Simulation summary

Cu2Na2TeO6 (space group C2/m) by r2SCAN → unsigned on-site spin magnetic moment (Cu, w/ SOC) 0.65 μB
Ga2Cu5Ni (space group Pbam) by r2SCAN → Ni 3d projected DOS at the Fermi level (states/eV per Ni atom) 0.68, Cu 3d projected DOS at the Fermi level (states/eV per Cu atom) 0.11, Ga 4s projected DOS at the Fermi level (states/eV per Ga atom) 0.062, Ga 4p projected DOS at the Fermi level (states/eV per Ga atom) 0.49